Calculated properties

| Crystal | Space group | System | Functional | Remark | Result | experiment |
|---|---|---|---|---|---|---|
| RbK2OBr | P4/mmm, No. 123 | - | r²SCAN+rVV10 shifted to the HSE06 gap | - | refractive index at long wavelengths 1.65; electronic permittivity 2.73; refractive index at 589 nm 1.76; birefringence at long wavelengths 0.022; birefringence at 589 nm 0.024; onset of direct absorption at 1 per μm 2.04 eV | - |
| beta-elemental tin | - | (100) biaxial strain, ε = -0.8% | MACE-MPA-0 (machine-learned potential) | without LO-TO splitting | highest zone-center phonon 111 cm-1 | Sn (β-Sn, I41/amd): highest zone-centre phonon 126.6 cm⁻¹ (Γ5 mode, zero-pressure value of fit to pressure data, Raman spectroscopy) |
| Al4NP2Bi | P-4m2, No. 115 | - | LAK | - | volume 20 Å³/atom | - |
| CsTlThBr6 | P-31c, No. 163 | - | r²SCAN+rVV10 | - | electrons per atom (filled shells, Cs 5p) 6.0; band centre from the valence band top (filled shells, Cs 5p) -6.67 eV; electrons per atom (filled shells, Tl 6s) 2.0; band centre from the valence band top (filled shells, Tl 6s) -3.26 eV; electrons per atom (filled shells, Tl 6p) 0.7; electrons per atom (filled shells, Th 6d) 2.1 | - |
| Mg4VO5 | P-3m1, No. 164 | temperature: 300 | r²SCAN+U | - | share of the heat-carrying phonons' scattering that is by four-phonon collisions at 300 K by the Boltzmann equation in r2SCAN+U 11.5 %; free path beyond which half of the heat is carried at 300 K by the Boltzmann equation in r2SCAN+U 25.7 nm; rise in the lattice thermal conductivity in r2SCAN+U at 300 K with one isotope of each element 9.6 % | - |
| Im-3m Fe(110) on Pnma SrSnO3(001), fit 2 | - | - | r²SCAN+rVV10 | - | shortest distance across 1.90 Å; interface dipole 1.15 eV | - |
| Ge7Si9 | P1 | electrons | r²SCAN with spin–orbit coupling | The undoped crystal's own electrons and holes change the coefficient by 10 μV/K or more up to 10¹⁸ per cm³ at 600 K and up to 10¹⁹ at 900 K, and the second set's often at heavier doping and lower temperature too. Those values hang on the gap, and on giving electrons and holes the same relaxation time. r2SCAN usually makes a gap too narrow. HSE06 gives these bands a gap of 1.00 eV | highest power factor over relaxation time (300 K) 15 ×10¹⁰ W/(m K² s); highest power factor over relaxation time (600 K) 36 ×10¹⁰ W/(m K² s); highest power factor over relaxation time (900 K) 65 ×10¹⁰ W/(m K² s) | - |
| Ti2SiSb3 | P-4m2, No. 115 | - | SevenNet-l3i5 (machine-learned potential) | - | lowest optical phonon at the zone centre (negative if imaginary) 69.67 cm⁻¹ | - |